DFT results

| Compound | Symmetry | Functional | Result |
|---|---|---|---|
| Bi1 F6 Rb2 Tl1 | P21/c, #14 | DFT-r2SCAN | V/N 21.5 Å3/atom |
| NbSe2Cl2 | C2/m | r2SCAN+D3(BJ) | lowest ω_opt(Γ) (< 0 if imaginary) 72.52 cm^-1 |
| C10H14N2O2S | P-1, #2 | r2SCAN+rVV10 | mean C Bader volume 10.6 Å3; mean H Bader volume 6.4 Å3; mean O Bader volume 18.1 Å3; mean N Bader volume 13.7 Å3; mean S Bader volume 5.7 Å3 |
| As1 Hg1 Sb1 Sn3 | P21/m, #11 | r2SCAN+rVV10 | N(EF) with SOC 0.40 per eV per atom |